Calculated properties

DFT (PBE) predicts that In$_2$AlN$_3$ in P$\bar{3}$m1 has a volume of the unit cell (Z = 1) of 68.66 Å³.

r2SCANh gives MnO2 in I41/amd a volume of the unit cell (Z = 4) of 120.1 Å³.

r2SCAN+rVV10 gives Sb2BrClF4 in Pm a volume of the unit cell (8 atoms) of 175.4 Å³.

MACE-MPA-0 (machine-learned potential) predicts that Ta2W3V4 in P-3m1 has a volume of the unit cell (9 atoms) of 138.5 Å³.

r2SCAN meta-GGA predicts that CaSbO$_3$ in P2$_1$/c has a volume of the unit cell of 266.0 Å³ and a number of atoms in the cell of 20.

MACE-MPA-0 (machine-learned potential) gives CoPd5 in Cmmm a volume of the unit cell of 178.0 Å³ and a number of atoms in the cell of 12.

DFT (PBEsol) predicts that YRuP in P4/nmm has a volume of the unit cell (6 atoms) of 105.3 Å³.

rVV10 predicts that HfMoS$_4$ in Pm has a volume of the unit cell of 120.7 Å³, a number of atoms in the cell of 6 and a volume per atom of 20.12 Å³.